Task: estimate the r²SCAN+U+rVV10 result for C2H20CuLi2N6O22P6 [P-1].
Answer: convex hull distance ΔE_hull 35 meV per atom and ρ_calc 2.16 g/cm3

Task: estimate the DFT (r2SCAN) result for Y3Mg2C (yttrium magnesium carbide) [Cmmm] (remark: metallic, and in good metals electrons carry most of the heat).
Answer: bulk/shear modulus ratio 1.62, longitudinal acoustic velocity 4.93 km s⁻¹, transverse elastic wave velocity vt 2.87 km s⁻¹, average sound velocity 3.19 km s⁻¹, T_Debye 325 K and minimal lattice thermal conductivity (k_min) 0.70 W m-1 K-1

Task: estimate the r²SCAN+rVV10 result for amorphous Hf38Al36Zr26 oxide (remark: a learned potential made the glass).
Answer: volumetric mass density 6.505 g/cm3, elastic modulus 145.868 GPa, average cation coordination number 5.792, mean bond length ⟨d⟩ 2.030 Å and formation energy relative to the pure elements -3.536 eV/atom

Task: estimate the r²SCAN+U result for MnNi2GeO6 [R3].
Answer: mass-specific isochoric heat capacity at 298 K 0.534 kJ/(kg K)

Task: estimate the r²SCAN+U result for K2MnF5·H2O [P21/m].
Answer: EFG tensor eigenvalue Vzz for Mn -6.49 ×10²¹ V/m², manganese electric field gradient (EFG) asymmetry parameter 0.24, magnitude of the Mn quadrupole coupling constant 51.8 MHz, highest nuclear quadrupole resonance frequency of manganese 15.4 MHz, EFG tensor eigenvalue Vzz for O -13.5 ×10²¹ V/m² and oxygen electric field gradient (EFG) asymmetry parameter 0.90

Q: What does DFT (PBEsol) give for ordered Mg0.5Zn0.5Se [Cmmm] (superlattice, 1/1 stacking)?
A: The electron effective mass is 0.15 mₑ.

Q: What does DFT (r2SCAN) give for ErGa intermetallic [Cmcm]?
A: The avg. Bader vol. (Er) is 18.4 Å^3 and the avg. Bader vol. (Ga) is 27.4 Å^3.

Task: estimate the DFT (r2SCAN) result for ordered Ba0.5Sr0.5AuAs [Pnnm].
Answer: ρ_calc 8.11 g/cm3, energy relative to competing phases 10 meV per atom, cohesive energy of the solid 3.80 eV/atom and DOS at EF 0.03 per eV per atom

Task: estimate the r²SCAN+rVV10 result for W2TaS2Se4 [P3m1].
Answer: density of states within about 0.2 eV of the Fermi energy 0.296 states/eV per atom

Task: estimate the DFT (r2SCAN) result for HfPdPtAu intermetallic [I-4m2].
Answer: electrical resistivity along the a axis at 300 K 10 μΩ cm and resistivity ρc at T = 300 K 6.3 μΩ cm

Q: What does DFT (r2SCAN) give for ordered Hf0.5Ti0.5As [P-6m2]?
A: The G-modulus is 76.2 GPa, the Young's modulus E is 191 GPa, the Poisson's ratio is 0.25, the ρ_calc is 8.43 g/cm3, the bulk modulus under hydrostatic loading is 129 GPa and the AU is 0.77.

Q: What does HSE06+SOC give for Ca3AsN [Pnma]?
A: The ni(900 K) is 1.7e+15 cm⁻³.

Q: What does r²SCAN+rVV10 give for L10 silver antimony telluride?
A: The bulk resistivity times mean free path along the axis where the product is largest is 25.4 ×10⁻¹⁶ Ω m².

Q: What does r²SCAN+U give for Zn3Cr3O8 (zinc chromium oxide) [R-3m]?
A: The net magnetic moment μ is 0.57 Bohr magnetons per atom.

Q: What does r²SCAN+U give for Ir2Mn2LaCa3O12 [P1]?
A: The number of electrons in occupied 5d states per Ir atom is 6.5, the DOS-weighted average of E − EF over occupied Ir 5d states is -4.25 eV, the number of electrons in occupied 2p states per O atom is 5.0 and the DOS-weighted average of E − EF over occupied O 2p states is -4.00 eV.

Q: What does DFT (r2SCAN) give for Sr2Rh3CuSn4 intermetallic [P-4m2]?
A: The reflectivity for light of wavelength 450 nm is 46 %, the reflectivity for light of wavelength 550 nm is 57 %, the reflectivity for light of wavelength 633 nm is 58 % and the reflectivity for light of wavelength 650 nm is 59 %.

Q: What does DFT (r2SCAN) give for NiAs-type platinum monobismuthide?
A: The plasma frequency along the a axis is 7.5 eV and the plasma frequency ωp along c is 6.5 eV.

Q: What does BEEF-vdW give for half-Heusler TiPtSn [F-43m]?
A: The calculated lowest direct bandgap is 1.38 eV.

Task: estimate the AM05 result for Ta2Pd3Au4 intermetallic [C2/m] (remark: doubtful: it includes the strain energy of another functional's geometry).
Answer: formation energy per atom -0.27 eV/atom

Task: estimate the DFT (r2SCAN) result for the largely disordered BeIr/a-Al2O3 interface, interfacial oxygen 4.5 nm⁻² (remark: a learned potential made the glass).
Answer: vacuum WF of the gate electrode with the dielectric removed 4.958 eV

Q: What does DFT (r2SCAN) give for Y6Ru5Zn [Immm]?
A: The hyperbolic bandwidth is 0.00 eV and the average imaginary part of the interband relative permittivity (800–2500 nm) is 38.

Q: What does r²SCAN+U give for Na2USnCl8 [P2/m]?
A: The volume magnetization μ0M is 0.066 T.

Q: What does DFT (r2SCAN) give for an isolated Cu solute atom in GaTi2C MAX phase [P63/mmc] (remark: it replaces Ga)?
A: The solution energy at the solubility limit is 0.88 eV and the change in volume on solute incorporation is -2.4 Å³ per solute atom.

Q: What does r²SCAN+rVV10 give for Tl3Ac2NpTe6 (thallium actinium neptunium telluride) [C2/m]?
A: The μ_Np is 3.86 Bohr magnetons.